DFT results

[r2SCAN+SOC] AuRu2Y3 (space group P4/mmm): conventional cell volume (Z = 1) = 123.8 Å³
[DFT (PBE)] LaRu4Th (space group P-3m1): conventional cell volume (Z = 2) = 227.4 Å³
[r2SCAN meta-GGA] Mn2Au3 (space group I4/mmm): conventional cell volume (Z = 2) = 167.0 Å³, volume per atom = 16.70 Å³
[PET-OMat-S (machine-learned potential)] AuHfNiSi2 (space group I-4m2): conventional cell volume = 152.7 Å³, number of formula units Z = 2, volume per atom = 15.27 Å³
[r2SCAN meta-GGA] CaPtZn2 (space group P4/mmm): conventional cell volume = 71.63 Å³, number of formula units Z = 1, volume per atom = 17.91 Å³
[r2SCAN meta-GGA] BiMo2Nb4W (space group Pmmm): conventional cell volume = 142.4 Å³, number of atoms in the cell = 8
[r2SCAN+rVV10] Ge2S3Tl2 (space group R-3m): conventional cell volume (hexagonal axes, Z = 3) = 493.5 Å³
[DFT (PBEsol)] IrS2 (space group Pa-3): conventional cell volume = 182.5 Å³, number of atoms in the cell = 12